## tetragonal Ti$_2$Ni$_2$InSb (titanium nickel indium antimonide) [#122], holes
HSE06 + spin-orbit coupling results
Seebeck coefficient at 300 K and a carrier concentration of 1e+18 cm⁻³: 680 μV/K
Seebeck coefficient at 300 K and a carrier concentration of 1e+19 cm⁻³: 482 μV/K
Seebeck coefficient at 300 K and a carrier concentration of 1e+20 cm⁻³: 284 μV/K
Seebeck coefficient at 300 K and a carrier concentration of 1e+21 cm⁻³: 100 μV/K

## rhombohedral YBr$_3$ (yttrium bromide) [#148], holes
r2SCAN + spin-orbit coupling results
Seebeck coefficient at 300 K and a carrier concentration of 1e+18 cm⁻³: 551 μV/K
Seebeck coefficient at 300 K and a carrier concentration of 1e+19 cm⁻³: 355 μV/K
Seebeck coefficient at 300 K and a carrier concentration of 1e+20 cm⁻³: 173 μV/K
Seebeck coefficient at 300 K and a carrier concentration of 1e+21 cm⁻³: 62 μV/K

## AlNbO4 [Pbcn], holes
HSE06 + spin-orbit coupling results
Seebeck coefficient at 300 K and a carrier concentration of 1e+18 cm⁻³: 631 μV/K
Seebeck coefficient at 300 K and a carrier concentration of 1e+19 cm⁻³: 433 μV/K
Seebeck coefficient at 300 K and a carrier concentration of 1e+20 cm⁻³: 242 μV/K
Seebeck coefficient at 300 K and a carrier concentration of 1e+21 cm⁻³: 98 μV/K

## monoclinic PtSeO$_3$ [#11], holes
HSE06 + spin-orbit coupling results
Seebeck coefficient at 300 K and a carrier concentration of 1e+18 cm⁻³: 664 μV/K
Seebeck coefficient at 300 K and a carrier concentration of 1e+19 cm⁻³: 466 μV/K
Seebeck coefficient at 300 K and a carrier concentration of 1e+20 cm⁻³: 275 μV/K
Seebeck coefficient at 300 K and a carrier concentration of 1e+21 cm⁻³: 122 μV/K

## cubic NbRhGe (niobium rhodium germanide) [#216], electron transport
r2SCAN + spin-orbit coupling results
remark: The undoped crystal's own electrons and holes change the coefficient by 10 μV/K or more up to 10¹⁸ per cm³ at 900 K, and the second set's often at heavier doping and lower temperature too. Those values hang on the gap, and on giving electrons and holes the same relaxation time. HSE06 gives these bands a gap of 1.33 eV
Seebeck coefficient at 300 K and a carrier concentration of 1e+18 cm⁻³: -426 μV/K
Seebeck coefficient at 300 K and a carrier concentration of 1e+19 cm⁻³: -234 μV/K
Seebeck coefficient at 300 K and a carrier concentration of 1e+20 cm⁻³: -83 μV/K
Seebeck coefficient at 300 K and a carrier concentration of 1e+21 cm⁻³: -25 μV/K

## trigonal CuGaTe$_2$ (copper gallium telluride) [#156], electron transport
r2SCAN + spin-orbit coupling results
remark: The undoped crystal's own electrons and holes change the coefficient by 10 μV/K or more up to 10²⁰ per cm³ at 300 K, up to 10²¹ at 600 K and up to 10²¹ at 900 K, and the second set's often at heavier doping and lower temperature too. Those values hang on the overlap, and on giving electrons and holes the same relaxation time. r2SCAN can close a real gap
Seebeck coefficient at 300 K and a carrier concentration of 1e+18 cm⁻³: -43 μV/K
Seebeck coefficient at 300 K and a carrier concentration of 1e+19 cm⁻³: -45 μV/K
Seebeck coefficient at 300 K and a carrier concentration of 1e+20 cm⁻³: -55 μV/K
Seebeck coefficient at 300 K and a carrier concentration of 1e+21 cm⁻³: -54 μV/K

## SrMgB2O5 [P21/c], electrons
HSE06 + spin-orbit coupling results
Seebeck coefficient at 300 K and a carrier concentration of 1e+18 cm⁻³: -403 μV/K
Seebeck coefficient at 300 K and a carrier concentration of 1e+19 cm⁻³: -212 μV/K

## monoclinic Ta$_3$O$_6$N [#8], holes
HSE06 + spin-orbit coupling results
Seebeck coefficient at 300 K and a carrier concentration of 1e+18 cm⁻³: 660 μV/K
Seebeck coefficient at 300 K and a carrier concentration of 1e+19 cm⁻³: 462 μV/K
Seebeck coefficient at 300 K and a carrier concentration of 1e+20 cm⁻³: 265 μV/K
Seebeck coefficient at 300 K and a carrier concentration of 1e+21 cm⁻³: 72 μV/K

## rhombohedral BTe [#166], holes
r2SCAN + spin-orbit coupling results
Seebeck coefficient at 300 K and a carrier concentration of 1e+18 cm⁻³: 415 μV/K
Seebeck coefficient at 300 K and a carrier concentration of 1e+19 cm⁻³: 227 μV/K
Seebeck coefficient at 300 K and a carrier concentration of 1e+20 cm⁻³: 102 μV/K
Seebeck coefficient at 300 K and a carrier concentration of 1e+21 cm⁻³: 22 μV/K

## tetragonal ZrTi$_2$Pt$_4$Sb$_4$ (zirconium titanium platinum antimonide) [#121], electron transport
r2SCAN + spin-orbit coupling results
remark: The undoped crystal's own electrons and holes change the coefficient by 10 μV/K or more up to 10¹⁹ per cm³ at 900 K, and the second set's often at heavier doping and lower temperature too. Those values hang on the gap, and on giving electrons and holes the same relaxation time. HSE06 gives these bands a gap of 1.40 eV
Seebeck coefficient at 300 K and a carrier concentration of 1e+18 cm⁻³: -516 μV/K
Seebeck coefficient at 300 K and a carrier concentration of 1e+19 cm⁻³: -321 μV/K
Seebeck coefficient at 300 K and a carrier concentration of 1e+20 cm⁻³: -153 μV/K
Seebeck coefficient at 300 K and a carrier concentration of 1e+21 cm⁻³: -63 μV/K

## trigonal YCu$_2$InO$_4$ (yttrium copper indium oxide) [#164], electron transport
r2SCAN + spin-orbit coupling results
remark: The undoped crystal's own electrons and holes change the coefficient by 10 μV/K or more up to 10¹⁸ per cm³ at 900 K, and the second set's often at heavier doping and lower temperature too. Those values hang on the gap, and on giving electrons and holes the same relaxation time. r2SCAN usually makes a gap too narrow. HSE06 gives these bands a gap of 1.89 eV
Seebeck coefficient at 300 K and a carrier concentration of 1e+18 cm⁻³: -428 μV/K
Seebeck coefficient at 300 K and a carrier concentration of 1e+19 cm⁻³: -237 μV/K
Seebeck coefficient at 300 K and a carrier concentration of 1e+20 cm⁻³: -85 μV/K

## orthorhombic CaSnO$_3$ (calcium tin oxide) [#63], electron transport
HSE06 + spin-orbit coupling results
Seebeck coefficient at 300 K and a carrier concentration of 1e+18 cm⁻³: -357 μV/K
Seebeck coefficient at 300 K and a carrier concentration of 1e+19 cm⁻³: -172 μV/K
Seebeck coefficient at 300 K and a carrier concentration of 1e+20 cm⁻³: -49 μV/K

## tetragonal Sr$_4$Bi$_2$O (strontium bismuth oxide) [#139], holes
r2SCAN + spin-orbit coupling results
remark: The undoped crystal's own electrons and holes change the coefficient by 10 μV/K or more up to 10¹⁸ per cm³ at 900 K, and the second set's often at heavier doping and lower temperature too. Those values hang on the gap, and on giving electrons and holes the same relaxation time. r2SCAN usually makes a gap too narrow. HSE06 gives these bands a gap of 0.86 eV
Seebeck coefficient at 300 K and a carrier concentration of 1e+18 cm⁻³: 387 μV/K
Seebeck coefficient at 300 K and a carrier concentration of 1e+19 cm⁻³: 210 μV/K
Seebeck coefficient at 300 K and a carrier concentration of 1e+20 cm⁻³: 84 μV/K
Seebeck coefficient at 300 K and a carrier concentration of 1e+21 cm⁻³: 15 μV/K

## orthorhombic AgInS$_2$, electron transport
HSE06 + spin-orbit coupling results
Seebeck coefficient at 300 K and a carrier concentration of 1e+18 cm⁻³: -267 μV/K
Seebeck coefficient at 300 K and a carrier concentration of 1e+19 cm⁻³: -103 μV/K
Seebeck coefficient at 300 K and a carrier concentration of 1e+20 cm⁻³: -28 μV/K

## cubic K$_2$Sn$_2$O$_3$ (potassium tin oxide) [#199], electron transport
HSE06 + spin-orbit coupling results
Seebeck coefficient at 300 K and a carrier concentration of 1e+18 cm⁻³: -502 μV/K
Seebeck coefficient at 300 K and a carrier concentration of 1e+19 cm⁻³: -306 μV/K
Seebeck coefficient at 300 K and a carrier concentration of 1e+20 cm⁻³: -130 μV/K
Seebeck coefficient at 300 K and a carrier concentration of 1e+21 cm⁻³: -62 μV/K

## wurtzite-derived Mg2SbN3 [Cmc21], electrons
HSE06 + spin-orbit coupling results
Seebeck coefficient at 300 K and a carrier concentration of 1e+18 cm⁻³: -313 μV/K
Seebeck coefficient at 300 K and a carrier concentration of 1e+19 cm⁻³: -136 μV/K
Seebeck coefficient at 300 K and a carrier concentration of 1e+20 cm⁻³: -37 μV/K